compound, symmetry, theory, result
monoclinic Ag2Pd3O8, No. 12, DFT-r2SCAN, resistivity times mean free path along worst axis 132 ×10⁻¹⁶ Ω m²; spin polarisation of current -2 %
hexagonal SrAgAu, No. 187, DFT-r2SCAN, reflectance (450 nm) 64 %; reflectance (550 nm) 60 %; reflectance (633 nm) 53 %; reflectance (650 nm) 52 %